Calculations on the (10-10) surface of Nb2GaC MAX phase (P63/mmc) (ending in half a plane of C over Nb2Ga) with DFT (r2SCAN) yield a surface energy of 2.53 J/m².
Calculations on a S_{Cd} center in zinc-blende cadmium sulfide with DD-RSH-CAM (remark: further charges may be stable) yield a zero phonon line (electron capture at charge +1) of 1.51 eV, a relaxation energy (electron capture at charge +1) of 0.59 eV, a mean phonon energy (electron capture at charge +1) of 24 meV, a classical barrier to nonradiative capture (electron capture at charge +1) of 0.36 eV, an emission peak if radiative (electron capture at charge +1) of 0.92 eV and an emission width at 300 K (electron capture at charge +1) of 0.43 eV.
Calculations on monoclinic PdSn₄As₂ (C2/m, No. 12) with r2SCAN+rVV10 yield a wavelength (dip in reflectance) of 490 nm and a reflectance (dip in reflectance) of 51 %.
Calculations on orthorhombic Ca₃AuSb₂ (Pnma, No. 62) with r2SCAN+rVV10 yield a magnetic moment of 0.15 μB per atom.
With r2SCAN with HSE06 band edges, we obtain for Cr₃La on an a-Al₂O₃ substrate (remark: a learned potential made the glass; doubtful) a hole barrier of 5.017 eV.
Calculations on tetragonal AgCuSc₂Se₄ (I4̄2m, No. 121) (-0.75% [001] uniaxial strain) with DFT (PBEsol) yield a volume of 24.9 Å³ per atom.
Calculations on tetragonal WFe₃Si₂ (P4/mmm, No. 123) (+0.75% [100] uniaxial strain) with HSE12 yield a lowest optical phonon at the zone centre (negative if imaginary) of 103.2 cm⁻¹.
Calculations on Sr2MgPd2Zn (Ibam) with DFT (r2SCAN) yield a bulk modulus of 41 GPa.